Formula & Space group & Functional & Result \\
\hline
monoclinic Ti8K2O17 & #12 & HSE & computed minimum direct band gap 4.54 eV; computed energy gap including spin-orbit interaction 4.52 eV \\
cubic Rb2LiCmI6 & #225 & HSE & computed minimum direct band gap 4.02 eV; computed energy gap including spin-orbit interaction 3.66 eV \\
orthorhombic VCrMnO4 & #74 & HSE & computed minimum direct band gap 2.90 eV \\
trigonal MoScLaO6 & #149 & HSE & computed minimum direct band gap 3.96 eV; computed energy gap including spin-orbit interaction 3.96 eV \\
RaPb3O4 & P-62c & HSE & computed minimum direct band gap 2.90 eV; computed energy gap including spin-orbit interaction 2.82 eV; computed spin-orbit-corrected direct band-gap energy 2.82 eV \\
hexagonal lithium strontium phosphate (LiSrPO4) & #169 & r²SCAN & computed minimum direct band gap 5.98 eV \\
monoclinic Au3K3I8 & #15 & HSE & computed minimum direct band gap 1.11 eV; computed energy gap including spin-orbit interaction 1.09 eV \\
Rb2IBr & R-3m & HSE & computed minimum direct band gap 4.88 eV; computed energy gap including spin-orbit interaction 4.55 eV; computed spin-orbit-corrected direct band-gap energy 4.55 eV \\